compound, symmetry, case, theory, remark, result
B6ClCo2F2NO12, "R3, No. 146", -, r2SCAN+U+rVV10, -, B0 70 GPa
hexagonal GdInO3, -, -, PBEsol, -, ε∞ 4.75; vibrational part of the static dielectric constant 9.46; optical index n 2.18; birefringence 0.022; reflectance in the transparent region below the gap 0.137; electronic polarizability 9.43 Å³ per formula unit
AlBaGeH, "P3m1, No. 156", -, HSE06, -, calculated lowest direct bandgap 1.64 eV; calculated Eg (with SOC) 1.15 eV
K4Se2SnTe2, "Pnma, No. 62", -, r2SCAN+rVV10, -, elastic constant C44 11.2 GPa; elastic constant C55 10.1 GPa; elastic constant C66 12.0 GPa
Rh4ScSr, "F-43m, No. 216", -, r2SCAN, -, calculated VBM–CBM gap 0.00 eV
Ce3GeK3Se8, "R-3m, No. 166", -, r2SCAN+rVV10, -, Js 0.025 T; P(EF) 98 %
CaLa2ZrO6, R3, -, r2SCAN, without LO-TO splitting, ω_max(Γ) 651 cm^-1
MnRhPuO6, C2/c, -, r2SCAN+U, -, mh at 3° to [001] 1.7 m_e; hole mass 3° off the bc-plane normal 3.1 m_e; hole mass along the b-axis 4.3 m_e
Te3Y2, "C2/c, No. 15", -, r2SCAN+rVV10, -, E_hull 31 meV per atom; cohesive energy Ec 4.89 eV atom⁻¹; D_calc 5.38 g/cm3; ΔEf with SOC -1.645 eV atom⁻¹
Pd8SiTe2, C2/m, -, r2SCAN, -, NN Pd–Si separation 2.48 Å; NN Pd–Te separation 2.64 Å
C7H13IO5, "C2, No. 5", -, HSE06, -, calculated VBM–CBM gap 4.90 eV
C3TaTi2, "P-3m1, No. 164", -, r2SCAN, -, B0 285 GPa
NiCoCm2O6, "R-3, No. 148", -, r2SCAN+U, -, NN Co–O separation 1.90 Å; NN Ni–O separation 2.01 Å; Cm–O nearest-neighbor distance 2.32 Å
ordered BeSiP0.5As1.5, "C2, No. 5", -, PET-OMat-S (machine-learned potential), -, wavenumber of the lowest-lying optical phonon at the Brillouin zone centre (negative if imaginary) 130.4 cm^-1
As2CdO7Zn, "Cc, No. 9", -, r2SCAN, -, D_calc 5.169 g/cm3; lattice parameter a 6.900 Å; b lattice parameter 8.792 Å; c lattice constant 9.595 Å; interaxial angle β in the conventional cell 104.0 degrees; average distance from Zn to its 5 nearest neighbors 2.067 Å
As3Ga6NP2, "P3m1, No. 156", -, PET-OMat-S (machine-learned potential), -, volume per atom 20.7 A^3/atom
Mn3RuN, Pmmm, -, r2SCAN, -, ΔEf -0.30 eV atom⁻¹
inverse spinel CuGa2O4, "Imma, No. 74", -, r2SCAN, -, per-atom electron population of the occupied O(2p) states 5.0; mean energy of the filled oxygen 2p states measured from the valence band edge -4.21 eV
Co3Cr4LaO12, "Im-3, No. 204", -, r2SCAN+U, -, ηQ(Cr) 0.00; modulus of the chromium nuclear quadrupole coupling e²Qq/h 0.998 MHz; highest pure quadrupole resonance frequency of chromium 0.499 MHz; principal component of the electric field gradient at the oxygen site -6.37 ×10²¹ V/m²; ηQ(O) 0.53; modulus of the oxygen nuclear quadrupole coupling e²Qq/h 3.94 MHz
As2La6PSe3, "C2/m, No. 12", -, r2SCAN+rVV10, "metallic, and in good metals electrons carry most of the heat", K/G 1.77; speed of longitudinal sound waves 4.64 km s⁻¹; shear sound velocity 2.63 km s⁻¹; Debye sound velocity vD 2.93 km s⁻¹; Debye temperature TD 285 K; minimum lattice thermal conductivity κ_min 0.59 W/mK
AuIrZr2, "P4/mmm, No. 123", -, r2SCAN, -, lightness (L*) 79; redness (a*) 3; color parameter b* 12; chroma (C*ab) 12
AcTe6Tl3Y2, "C2/m, No. 12", -, r2SCAN+rVV10, -, calculated lowest direct bandgap 1.66 eV; calculated Eg (with SOC) 0.91 eV
Mg2O4Pb, "P4122, No. 91", -, HSEsol, -, net spin moment 0.00 Bohr magnetons per atom
CoO12TiV4, "C2, No. 5", -, r2SCAN+U, -, K/G 1.62; speed of longitudinal sound waves 5.46 km s⁻¹; shear sound velocity 3.18 km s⁻¹; Debye sound velocity vD 3.52 km s⁻¹; Debye temperature TD 441 K; minimum lattice thermal conductivity κ_min 1.2 W/mK
thiospinel Cr2MgS4, -, -, r2SCAN, -, ηQ(S) 0.00; modulus of the sulfur nuclear quadrupole coupling e²Qq/h 1.33 MHz; highest pure quadrupole resonance frequency of sulfur 0.665 MHz
Rb2(AsF6)Br, C2/m, -, r2SCAN + SOC, -, magnitude of the valence-band spin splitting 0.00 meV; spin-splitting parameter α of the valence band 0.00 eV Å; SOC-induced conduction-band spin splitting 0.00 meV; conduction band spin splitting parameter αc 0.00 eV Å
Y2Zn, "I4/mcm, No. 140", -, LDA, -, density of states N(E) averaged over approximately EF ± 0.2 eV 1.902 states/eV per atom
CsRbH2, P4/mmm, -, r2SCAN+rVV10, -, valence-band hole effective mass within the ab plane 0.68 m_e; hole effective mass along [001] 1.3 m_e
MgMn3O8Ti, "Cm, No. 8", -, r2SCAN+U, -, E_hull 92 meV per atom; D_calc 4.12 g/cm3
Au4BaIn3, "P4/mmm, No. 123", -, r2SCAN, -, NN Au–In separation 2.74 Å; NN Ba–Au separation 3.57 Å
H5IrSr2, "I4mm, No. 107", uniaxial strain ∥ [001]: +2.4%, HSE06, -, calculated VBM–CBM gap 1.24 eV
CdCoCrCu, "P4/nmm, No. 129", lattice parameters set to CrCoCuIn values, r2SCAN, -, net spin moment 1.01 Bohr magnetons per atom